[r²SCAN] Nb4Ba3O12 (Im-3m, #229): λ⟨ω²⟩ (r2SCAN, with any SOC correction) = 493 meV², Allen–Dynes logarithmic average frequency = 39.1 meV